Calculated properties

* BaSr2Pt [No. 63]: r2SCAN+rVV10 energy above the convex hull 35 meV/atom, E_coh 3.56 eV/atom, density of states at the Fermi level 0.52 per eV per atom, unrenormalised electronic heat capacity coefficient 4.92 mJ/(mol K²), density 5.34 g/cm³, E_form (SOC) -0.472 eV/atom
* Ta2Cr4C3As3 [No. 15]: r2SCAN energy above the convex hull 156 meV/atom, E_coh 5.39 eV/atom, density of states at the Fermi level 0.49 per eV per atom, unrenormalised electronic heat capacity coefficient 13.8 mJ/(mol K²), density 8.93 g/cm³, E_form (SOC) -0.276 eV/atom
* Pd2AgGa [P4/mmm]: r2SCAN energy above the convex hull 30 meV/atom, E_coh 3.93 eV/atom, density of states at the Fermi level 0.28 per eV per atom, unrenormalised electronic heat capacity coefficient 2.68 mJ/(mol K²), density 10.66 g/cm³
* Ni2Pd13 [No. 2]: r2SCAN energy above the convex hull 12 meV/atom, E_coh 4.17 eV/atom, density of states at the Fermi level 1.05 per eV per atom, unrenormalised electronic heat capacity coefficient 37.2 mJ/(mol K²), density 11.43 g/cm³
* Zr4NbRh3 [No. 123]: r2SCAN energy above the convex hull 50 meV/atom, E_coh 6.30 eV/atom, density of states at the Fermi level 0.75 per eV per atom, unrenormalised electronic heat capacity coefficient 14.16 mJ/(mol K²), density 8.71 g/cm³
* Y2TiPd9 [No. 123]: r2SCAN energy above the convex hull 3 meV/atom, E_coh 4.96 eV/atom, density of states at the Fermi level 0.32 per eV per atom, unrenormalised electronic heat capacity coefficient 9.1 mJ/(mol K²), density 10.02 g/cm³
* W2MnFe3 [R-3m]: r2SCAN energy above the convex hull 145 meV/atom, E_coh 5.38 eV/atom, density of states at the Fermi level 0.76 per eV per atom, unrenormalised electronic heat capacity coefficient 10.74 mJ/(mol K²), density 12.72 g/cm³, E_form (SOC) 0.153 eV/atom
* HfNi11P [C2/m]: r2SCAN energy above the convex hull 67 meV/atom, E_coh 4.91 eV/atom, density of states at the Fermi level 1.01 per eV per atom, unrenormalised electronic heat capacity coefficient 31.1 mJ/(mol K²), density 9.69 g/cm³, E_form (SOC) -0.225 eV/atom
* SrRu4As12 skutterudite: r2SCAN energy above the convex hull 11 meV/atom, E_coh 4.09 eV/atom, density of states at the Fermi level 0.27 per eV per atom, unrenormalised electronic heat capacity coefficient 10.9 mJ/(mol K²), density 7.38 g/cm³
* Ni3Pd7 [No. 12]: r2SCAN energy above the convex hull 33 meV/atom, E_coh 4.25 eV/atom, density of states at the Fermi level 0.81 per eV per atom, unrenormalised electronic heat capacity coefficient 19.2 mJ/(mol K²), density 11 g/cm³
* MgAu5As [No. 123]: r2SCAN energy above the convex hull 115 meV/atom, E_coh 3.23 eV/atom, density of states at the Fermi level 0.32 per eV per atom, unrenormalised electronic heat capacity coefficient 5.25 mJ/(mol K²), density 13.84 g/cm³, E_form (SOC) -0.136 eV/atom
* Hf5Sb9 [P4/n]: r2SCAN energy above the convex hull 0.0 meV/atom, E_coh 4.41 eV/atom, density of states at the Fermi level 0.36 per eV per atom, unrenormalised electronic heat capacity coefficient 11.8 mJ/(mol K²), density 9.76 g/cm³, E_form (SOC) -0.500 eV/atom
* hcp Eu [P63/mmc]: r2SCAN energy above the convex hull 7 meV/atom, E_coh 2.18 eV/atom, density of states at the Fermi level 1.60 per eV per atom, unrenormalised electronic heat capacity coefficient 3.77 mJ/(mol K²), density 5.91 g/cm³; vs lab value: Eu (Im-3m): cohesive energy 175.3 kJ/mol (enthalpy of atomisation), Sommerfeld coefficient 5.82 mJ/(mol K²); Eu (bcc, Im-3m): density 5.259 g/cm³ (298 K)
* DyZrSb [No. 139]: r2SCAN+rVV10 energy above the convex hull 0.0 meV/atom, density of states at the Fermi level 0.90 per eV per atom, unrenormalised electronic heat capacity coefficient 6.39 mJ/(mol K²), density 8.34 g/cm³, total mag. moment w/o 4f contribution 0.00 μB per formula unit
* CaIrSn [No. 129]: r2SCAN energy above the convex hull 27 meV/atom, E_coh 4.77 eV/atom, density of states at the Fermi level 0.46 per eV per atom, unrenormalised electronic heat capacity coefficient 3.24 mJ/(mol K²), density 8.41 g/cm³, E_form (SOC) -0.597 eV/atom
* Hf2Ta2Al3 [P6/mmm]: r2SCAN energy above the convex hull 0.0 meV/atom, E_coh 6.04 eV/atom, density of states at the Fermi level 0.47 per eV per atom, unrenormalised electronic heat capacity coefficient 7.77 mJ/(mol K²), density 10.7 g/cm³, E_form (SOC) -0.414 eV/atom
* Y4SnBi2 [No. 122]: r2SCAN+rVV10 energy above the convex hull 48 meV/atom, E_coh 4.66 eV/atom, density of states at the Fermi level 0.40 per eV per atom, unrenormalised electronic heat capacity coefficient 6.58 mJ/(mol K²), density 7.31 g/cm³, E_form (SOC) -0.936 eV/atom
* Ti2Ni2Ga [No. 136]: r2SCAN energy above the convex hull 0.0 meV/atom, E_coh 4.82 eV/atom, density of states at the Fermi level 0.68 per eV per atom, unrenormalised electronic heat capacity coefficient 8.00 mJ/(mol K²), density 6.89 g/cm³
* Hf5FeRu4 [No. 123]: r2SCAN energy above the convex hull 13 meV/atom, E_coh 6.88 eV/atom, density of states at the Fermi level 0.23 per eV per atom, unrenormalised electronic heat capacity coefficient 5.4 mJ/(mol K²), density 13.54 g/cm³, E_form (SOC) -0.727 eV/atom
* Pd2NiGa [Fmmm]: r2SCAN energy above the convex hull 94 meV/atom, E_coh 4.31 eV/atom, density of states at the Fermi level 0.54 per eV per atom, unrenormalised electronic heat capacity coefficient 5.04 mJ/(mol K²), density 10.49 g/cm³
* NiRhS4 [No. 14]: r2SCAN energy above the convex hull 48 meV/atom, E_coh 4.10 eV/atom, density of states at the Fermi level 0.46 per eV per atom, unrenormalised electronic heat capacity coefficient 6.54 mJ/(mol K²), density 5.19 g/cm³
* BaCo2P2 [I4/mmm]: r2SCAN energy above the convex hull 0.0 meV/atom, E_coh 4.51 eV/atom, density of states at the Fermi level 0.48 per eV per atom, unrenormalised electronic heat capacity coefficient 5.65 mJ/(mol K²), density 5.90 g/cm³
* NiBiAs [No. 14]: r2SCAN energy above the convex hull 83 meV/atom, E_coh 3.39 eV/atom, density of states at the Fermi level 0.43 per eV per atom, unrenormalised electronic heat capacity coefficient 3.03 mJ/(mol K²), density 9.59 g/cm³, E_form (SOC) -0.085 eV/atom
* Sc5AgIn6 [No. 71]: r2SCAN energy above the convex hull 42 meV/atom, E_coh 3.57 eV/atom, density of states at the Fermi level 0.52 per eV per atom, unrenormalised electronic heat capacity coefficient 14.8 mJ/(mol K²), density 6.43 g/cm³
* VZn2In [No. 123]: r2SCAN energy above the convex hull 80 meV/atom, E_coh 2.53 eV/atom, density of states at the Fermi level 0.33 per eV per atom, unrenormalised electronic heat capacity coefficient 3.16 mJ/(mol K²), density 7.71 g/cm³
* Sr4BiTe3 [No. 221]: r2SCAN+rVV10 energy above the convex hull 105 meV/atom, E_coh 3.91 eV/atom, density of states at the Fermi level 0.55 per eV per atom, unrenormalised electronic heat capacity coefficient 10.40 mJ/(mol K²), density 5.22 g/cm³, E_form (SOC) -1.702 eV/atom
* MgCu4Ge [No. 216]: r2SCAN energy above the convex hull 73 meV/atom, E_coh 3.56 eV/atom, density of states at the Fermi level 0.13 per eV per atom, unrenormalised electronic heat capacity coefficient 1.86 mJ/(mol K²), density 7.21 g/cm³
* Rb3Ce2MgS6 [C2/m]: r2SCAN+rVV10 energy above the convex hull 13 meV/atom, E_coh 4.51 eV/atom, density of states at the Fermi level 0.88 per eV per atom, unrenormalised electronic heat capacity coefficient 24.8 mJ/(mol K²), density 3.82 g/cm³
* Ag5TeO6 [No. 12]: r2SCAN energy above the convex hull 12 meV/atom, E_coh 3.28 eV/atom, density of states at the Fermi level 0.21 per eV per atom, unrenormalised electronic heat capacity coefficient 5.9 mJ/(mol K²), density 7.79 g/cm³, E_form (SOC) -0.471 eV/atom
* Ba3Pd3Cu [C2/m]: r2SCAN energy above the convex hull 50 meV/atom, E_coh 3.64 eV/atom, density of states at the Fermi level 0.32 per eV per atom, unrenormalised electronic heat capacity coefficient 5.32 mJ/(mol K²), density 6.71 g/cm³
* Eu3Co2H12 [No. 164]: r2SCAN energy above the convex hull 0.0 meV/atom, E_coh 3.10 eV/atom, density of states at the Fermi level 0.32 per eV per atom, unrenormalised electronic heat capacity coefficient 12.9 mJ/(mol K²), density 5.75 g/cm³
* Ta14WRu [No. 65]: r2SCAN energy above the convex hull 16 meV/atom, E_coh 7.94 eV/atom, density of states at the Fermi level 0.93 per eV per atom, unrenormalised electronic heat capacity coefficient 35.0 mJ/(mol K²), density 16.67 g/cm³, E_form (SOC) -0.092 eV/atom